Calculated properties

β-Mg₃Sb₂ by r²SCAN+rVV10 -> unit cell volume 2336 Å³, number of formula units Z 16, volume per atom 29.20 Å³
HfTi3O8 in C2/m by SevenNet-l3i5+D3(BJ) (machine-learned potential) -> unit cell volume 264.1 Å³, number of formula units Z 2, volume per atom 11.01 Å³
(C₆H₂O₂Cl₂)(Br₂) in P1̄ by r²SCAN+D4 -> unit cell volume 239.7 Å³, number of atoms in the cell 14, volume per atom 17.12 Å³
AlIn₃O₆ in R3 by SevenNet-0 (machine-learned potential) -> unit cell volume (hexagonal axes) 360.4 Å³, number of atoms in the cell 30, volume per atom 12.01 Å³